compound; system; theory; remark; result
AgAlTe2 (110) [I-42d] covered by CdZnTe2 (100) [P-4m2] [zincblende (110)], lattice match 4; -; r²SCAN+rVV10; -; "work of separation 0.21 J/m^2; smallest atom-to-atom distance between the two slabs 2.71 Å; interfacial dipole shift -0.10 eV"
Nb2C; (010) thin film, thickness ~8 Å, Ti replacing the outermost Nb atoms; hybrid DFT (HSE06); doubtful: this k-mesh is coarse for a metal; E_vac − EF 3.27 eV